Fe4CoMn3B4 [Amm2]; DFT-PBEsol; unit cell volume (Z = 2): 203.7 Å³
NbMo3S4Se4 [No. 8]; rVV10; unit-cell volume: 486.0 Å³; number of formula units Z: 2
Nb4Pt2In5 [No. 10]; DFT-PBEsol; conventional cell volume: 205.1 Å³; number of formula units Z: 1; volume per atom: 18.65 Å³
ScBeSi [No. 109]; DFT-r2SCAN; unit cell volume (Z = 4): 181.7 Å³; volume per atom: 15.14 Å³